DFT results

* SrMn₄O₈ [C2/m], at T = 600 K: r2SCAN+U median speed (heat carriers along the worst direction) 2.6 km/s, median lifetime (heat carriers along the worst direction) 7.1 ps
* WN/Si(110) interface: r2SCAN with HSE06 band edges (remark: this method failed its lab check) electron barrier 0.35 eV, hole barrier 0.77 eV
* Sc₃HfCo₄(001) surface [Pmmm], outermost layer ScCo, subsurface Sc: r2SCAN work function 4.13 eV
* TeSe₂ [R3̄m], electrons: HSE06+SOC Seebeck coefficient at 600 K (doping 1e+18 per cm³) -123 μV/K, Seebeck coefficient at 600 K (doping 1e+19 per cm³) -134 μV/K, Seebeck coefficient at 600 K (doping 1e+20 per cm³) -82 μV/K